Compound, Symmetry, Theory, Result
TlCs4Cl5, I4, DFT (PBEsol), volume 39.2 Å3/atom
κ-Co3AlC, Pm-3m, r2SCAN meta-GGA, magnetization M 0.57 μ_B/atom